First-principles data

1. Al2CaSiN4 (Pmn21): r²SCAN switching barrier upper bound 291 meV/atom, polar well depth upper bound 291 meV/atom, ideal switching field upper bound 55.0 MV/cm, non-polar reference's energy above the crystal 291 meV/atom
2. Li2VO9S2 (I4cm): r²SCAN+U switching barrier upper bound 97.8 meV/atom